Simulation summary

According to r2SCAN, GaRuO3 (R32) has a cell volume V (hexagonal axes) of 301.8 Å³, a number of atoms in the cell of 30 and a volume per atom of 10.06 Å³.
At the PBEsol level, Ca3SiO (Imma) shows a conventional cell volume (20 atoms) of 406.5 Å³.
According to r²SCAN+U, orthorhombic CuGeO3 has a cell volume (10 atoms) of 120.7 Å³ and a volume per atom of 12.07 Å³.
At the PBEsol level, Cr3Ir (Pm-3n) shows a conventional cell volume of 96.95 Å³ and a number of atoms in the cell of 8.
According to MACE-MPA-0 (machine-learned potential), hexagonal Co2Ge (P63/mmc) has a conventional cell volume (6 atoms) of 69.97 Å³.
At the PBE level, Ti6GaBSb (P-6) shows a cell volume (9 atoms) of 144.6 Å³.
At the PBEsol level, Sr3Al2SnGe (Imm2) shows a unit cell volume (Z = 2) of 408.6 Å³.
According to r2SCAN, LaZn3Si (I4mm) has a unit cell volume of 187.5 Å³ and a number of formula units Z of 2.
According to SevenNet-l3i5 (machine-learned potential), HgZn3SeTe3 (Pmm2) has a unit-cell volume of 237.0 Å³ and a number of formula units Z of 1.
At the rev-vdW-DF2 level, BaAs2Nb2O9 (I4/mmm) shows a volume of the conventional unit cell of 354.3 Å³ and a number of formula units Z of 2.
At the LDA level, Al4N3Sb (Pm) shows a volume of the unit cell (Z = 1) of 117.0 Å³.
According to r²SCAN+rVV10, FePtNi2 (F222) has a unit cell volume of 193.8 Å³ and a number of atoms in the cell of 16.
According to r2SCAN, Ta2Nb2V7Ge (R-3m) has a volume of the conventional unit cell (hexagonal axes, 36 atoms) of 541.4 Å³.
According to r2SCAN, HfTi2Al (P4/mmm) has a unit-cell volume of 71.64 Å³ and a number of formula units Z of 1.
According to r²SCAN+rVV10, C16H11NO3 (P-1) has a unit cell volume (62 atoms) of 580.9 Å³ and a volume per atom of 9.370 Å³.
At the r2SCAN level, Ti5Rh (P4/mmm) shows a volume of the conventional unit cell (6 atoms) of 97.98 Å³.
At the PBE level, ordered InSb0.75As0.25 (Amm2) shows a unit cell volume (16 atoms) of 555.9 Å³ and a volume per atom of 34.74 Å³.
At the PBEsol level, cubic Ba2CaWO6 shows a cell volume V (40 atoms) of 583.1 Å³.
At the r2SCAN level, Li3La5Ti6Nb2O26 (P2) shows a unit cell volume of 521.2 Å³ and a number of atoms in the cell of 42.
At the r2SCAN level, PtAuF6 (P-1) shows a unit cell volume (8 atoms) of 111.4 Å³.
At the LDA level, Ga4Sb3P (P-43m) shows a unit-cell volume of 203.4 Å³, a number of atoms in the cell of 8 and a volume per atom of 25.42 Å³.
At the PBEsol level, TaSnSi8C10 (R3m) shows a unit cell volume (hexagonal axes, Z = 3) of 673.7 Å³.
According to r2SCAN, HfRuOsSi (F-43m) has a conventional cell volume (16 atoms) of 234.9 Å³.
According to r2SCAN, Bi31RhO32Se16 (P4mm) has a conventional cell volume of 1486 Å³, a number of formula units Z of 1 and a volume per atom of 18.57 Å³.
According to PBE, Co2NiSi6 (P-3m1) has a volume of the conventional unit cell (Z = 1) of 116.4 Å³ and a volume per atom of 12.93 Å³.
At the r²SCAN+U level, Fr3V3O8 (P-3m1) shows a unit cell volume (14 atoms) of 252.1 Å³.
According to PBEsol, Rb2Cd2SSe2 (C2/m) has a unit cell volume of 428.1 Å³ and a number of formula units Z of 2.
According to PW91, A15 Nb3Ga (Pm-3n) has a unit cell volume (8 atoms) of 139.0 Å³.
According to PBEsol, BAlAsN (P3m1) has a unit cell volume of 49.43 Å³ and a number of atoms in the cell of 4.
According to SevenNet-0+D3(BJ) (machine-learned potential), In2Sb2Se3Te3 (Cm) has a cell volume V of 565.2 Å³ and a number of formula units Z of 2.
According to PET-OMAD-S (machine-learned potential), CuPt-ordered Ga2PAs has a unit-cell volume (hexagonal axes) of 256.5 Å³ and a number of formula units Z of 3.
According to r2SCAN, EuP2O3N2 (C2) has a conventional cell volume of 202.6 Å³ and a number of formula units Z of 2.